Simulation summary

When Cu2CdSiSeS3 (Cm) is calculated with r2SCAN meta-GGA, the ΔEf is -0.6 eV atom⁻¹.

When GdTcSi (P4/nmm) is calculated with r2SCAN meta-GGA, the ρλ along the worst axis is 495 ×10⁻¹⁶ Ω m².

We ran r²SCAN with HSE06 band edges on a Ga antisite on the Al site in ordered Ga0.75Al0.25P (P-43m) (at the allowed chemical potentials that minimize its formation energy) and found that its defect formation energy at mid-gap is -0.02 eV.

As measured, MoO3 (α, orthorhombic, Pnma) has an optical gap of 3.1 eV (powder, 298 K, approximate, UV-Vis diffuse reflectance). When MoO3 (Cmcm) (non-spin-polarized) is calculated with HSE06 hybrid DFT, the theoretical VBM–CBM gap is 3.0 eV.

When BaGaSnSb3 (P21/m) is calculated with AM05, the density of states within about 0.4 eV of the Fermi energy is 0.239 states/eV per atom.

When AgIBr5 (P-1) is calculated with r²SCAN+rVV10, the Bader volume averaged over Ag sites is 18.4 Å³, the Bader volume averaged over I sites is 28.7 Å³ and the Bader volume averaged over Br sites is 35.7 Å³.

When La2MnO2Se2 (P-4m2) is calculated with r2SCAN meta-GGA, the n(O 2p) per atom summed over filled states is 4.7, the barycentre of the filled part of the O 2p band referenced to the valence band edge Ev is -2.63 eV, the n(Se 4p) per atom summed over filled states is 4.9 and the barycentre of the filled part of the Se 4p band referenced to the valence band edge Ev is -1.74 eV.

We ran r2SCAN meta-GGA on FeSnPb (Ima2) (magnetic moments reversed on every other (001) plane) and found that its theoretical VBM–CBM gap is 0.0 eV.